Computed values

compound & space group & method & result \\
\hline
Hf3Co4Ga & P4/mmm & DFT-PBEsol & unit-cell volume 113.3 Å³; number of atoms in the cell 8 \\
hafnium ditelluride & Pa-3 & DFT (LDA) & unit-cell volume 334.8 Å³; number of formula units Z 4 \\